DFT results

* Hg1 Se4 Sn1 Tl2 [I-42m]: r²SCAN and r²SCAN+rVV10 electronic part of the relative permittivity (εel) 9.26, ionic dielectric constant 17.5, refractive index 3.04, optical birefringence 0.233, normal-incidence reflectance below the band gap 0.255, clamped-ion polarisability 39.1 Å³ per formula unit
* Al1 Cl7 S1 [Pc]: HSE06 computed minimum direct band gap 4.09 eV, computed band gap including spin-orbit coupling 4.06 eV
* Br6 Hg1 K1 Sb1 [P312]: r²SCAN+rVV10 average electron effective mass 0.73 mₑ
* Al1 P2 Zr6 [P-62m]: r2SCAN ρλ along the worst axis 63.9 ×10⁻¹⁶ Ω m²
* C4 Ru1 Sr3 [C2/m]: r2SCAN real permittivity ε′ at 633 nm 6.5, imaginary part of the dielectric function at 633 nm 14
* BaCa2SbP [P4mm], at 300 K: r²SCAN+rVV10 size of cubic forces relative to harmonic forces in per cent for classical thermal motion 20, four-phonon scattering as a percentage of all scattering of heat-carrying phonons 13, coherence contribution to lattice thermal conductivity in percent 3
* Pd4 Sb1 Sn3 Zr4 [P-43m]: r2SCAN cell volume per atom 22 Å³ per atom
* In5 K1 S8 [C2/m]: r2SCAN calculated density 4.31 g/cm^3, energy relative to competing phases -2 meV atom⁻¹, cohesive energy per atom 3.49 eV per atom
* Ag1 F2 O6 S2 [P-1]: r²SCAN+rVV10 shifted to the HSE06 gap long-wavelength limit of the optical refractive index n∞ 1.78, electronic part of the relative permittivity (εel) 3.18, refractive index at 589 nm 2.22, double refraction at long wavelengths 0.426, Δn at 589 nm 1.246, photon energy at which the direct absorption coefficient reaches 1 μm⁻¹ 2.25 eV
* Ag1 Se1 Sn1 Te1 [R-3m]: r²SCAN+rVV10 ρλ along the worst axis 46.2 ×10⁻¹⁶ Ω m²
* C14H28CoN2O12 [P-1]: r²SCAN+U+rVV10 E_VBM − E_VBM(opposite spin) 0.12 eV, E_CBM(opposite spin) − E_CBM 0.02 eV
* perovskite-type PrRh₃B, (100) surface, Rh₂B termination above PrRh: r2SCAN electron work function 5.2 eV
* Bi2 I1 Lu1 O4 [P4/mmm]: HSE06 electronic part of the relative permittivity (εel) 5.69, refractive index 2.39, optical birefringence 0.161, normal-incidence reflectance below the band gap 0.167, clamped-ion polarisability 21.2 Å³ per formula unit
* La5Al5Sn [P-6m2]: r2SCAN computed bandgap 0.0 eV
* P1 Ti1 W1 [P-62m]: r2SCAN plasma energy ħω_p 2.52 eV, RMS Fermi velocity 3.39 ×10⁵ m/s, ρλ 28.6 ×10⁻¹⁶ Ω m², min. plasma freq. 2.11 eV, ħω_p (max) 3.17 eV, ρλ along the most favorable axis 18.5 ×10⁻¹⁶ Ω m²
* Al2 O4 Sr1 [C2], +0.75% (010) biaxial strain: r2SCAN lowest Γ-point phonon frequency excluding acoustic modes (imaginary reported as negative) 74.80 cm^-1, mean electronic dielectric constant ε∞ 2.747, static refractive index n(0) averaged over directions 1.657 [measured: unstrained Al2 O4 Sr1 (P21): refractive index = 1.663 (at 589 nm, greatest principal value)]
* Mg2 N3 V1 [Cmc2₁], O-on-N substitution, on the 8b lattice site at 0.15, 0.18, 0.58: r²SCAN with HSE06 band edges (remark: further charges may be stable) ZPL energy for hole capture by the 0 charge state 2.29 eV, relaxation energy E_rel (hole capture, initial charge 0) 0.54 eV, mean energy of the phonons coupled to hole capture by a centre of charge 0 87 meV, lower limit of the Huang-Rhys parameter for hole capture at q = 0 6.2, classical activation barrier to radiationless hole capture at a centre of charge 0 1.41 eV, PL peak position for radiative hole capture by the 0 charge state 1.75 eV
* Bi1 Ca2 Ga1 Sb1 [Pmmn], 121Sb Mössbauer parameters: r²SCAN+rVV10 isomeric shift of Sb referred to InSb 0.51 mm/s, quadrupole coupling eQV_zz at the Sb site -11.95 mm/s, electric field gradient Vzz at Sb 27.3 ×10²¹ V/m²
* RuPSe [P21/c]: r²SCAN with spin–orbit coupling (remark: The undoped crystal's own electrons and holes change the coefficient by 10 μV/K or more up to 10¹⁹ per cm³ at 600 K and up to 10²⁰ at 900 K, and the second set's often at heavier doping and lower temperature too. Those values hang on the gap, and on giving electrons and holes the same relaxation time. r2SCAN usually makes a gap too narrow. HSE06 gives these bands a gap of 0.81 eV) undoped electrical conductivity over relaxation time along the best-conducting direction at 300 K 0.0064 ×10¹⁸ per Ω m s, undoped electrical conductivity over relaxation time along the best-conducting direction at 600 K 0.44 ×10¹⁸ per Ω m s, undoped electrical conductivity over relaxation time along the best-conducting direction at 900 K 2.3 ×10¹⁸ per Ω m s, undoped electrical conductivity normalised by relaxation time τ (second principal axis, 300 K) 0.0023 ×10¹⁸ per Ω m s, undoped electrical conductivity normalised by relaxation time τ (second principal axis, 600 K) 0.15 ×10¹⁸ per Ω m s, undoped electrical conductivity normalised by relaxation time τ (second principal axis, 900 K) 0.75 ×10¹⁸ per Ω m s
* 3R-MoSe2 [R3m]: HSE06+D3 lowest Γ-point phonon frequency excluding acoustic modes (imaginary reported as negative) 177.8 cm^-1
* diamond cubic Si [Fd-3m], pair made of a H interstitial defect and a substitutional Pd atom: HSE06 binding energy (isolated defects minus complex) for Pd(Si)× + Hᵢ• ⇌ (Pd(Si)–Hᵢ)• 1.23 eV, binding energy (isolated defects minus complex) for Pd(Si)′ + Hᵢ• ⇌ (Pd(Si)–Hᵢ)× 1.64 eV, binding energy (isolated defects minus complex) for Pd(Si)× + Hᵢ′ ⇌ (Pd(Si)–Hᵢ)′ 1.58 eV
* Ag2CdSiTeSe3 [Cm]: HSE06 with spin–orbit coupling undoped electrical conductivity over relaxation time along the best-conducting direction at 900 K 0.0060 ×10¹⁸ per Ω m s, undoped electrical conductivity normalised by relaxation time τ (second principal axis, 900 K) 0.0043 ×10¹⁸ per Ω m s, electrical conductivity divided by relaxation time (undoped, third-best conducting axis, 900 K) 0.0040 ×10¹⁸ per Ω m s
* Mn1 Sc1 Sn2 Te5 [Cmc2₁]: r²SCAN+rVV10 electric field gradient Vzz at Mn -2.10 ×10²¹ V/m², Mn quadrupolar asymmetry parameter ηQ 0.71, size of the Mn NMR quadrupolar coupling CQ 16.7 MHz, highest-frequency Mn NQR line 4.64 MHz, electric field gradient Vzz at Sc 1.67 ×10²¹ V/m², Sc quadrupolar asymmetry parameter ηQ 0.26
* Fe1 Mn2 Si1 [I4/mmm], As-on-Si substitution, 1 in every 8 substituted: MACE-MPA-0 (machine-learned potential) substitution energy E_sub 1.1 eV